Task: estimate the r²SCAN result for Mg2Pb3S3Se2 in R-3m (remark: without LO-TO splitting).
Answer: highest optical phonon frequency at Γ 303 cm^-1